PBE+D3(BJ) run on 1T-tantalum(IV) sulfide finished: volume of the conventional unit cell = 55.41 Å³, number of formula units Z = 1
PET-MAD-S 1.6 (machine-learned potential) run on wurtzite SiGe (P6_3mc) finished: volume of the conventional unit cell = 85.63 Å³, number of atoms in the cell = 4, volume per atom = 21.41 Å³
DFT (PBEsol) run on Ta7In (Fm-3m) finished: volume of the conventional unit cell (Z = 4) = 582.0 Å³
PBEsol+D3(BJ) run on K2S (Fm-3m) finished: volume of the conventional unit cell (12 atoms) = 372.3 Å³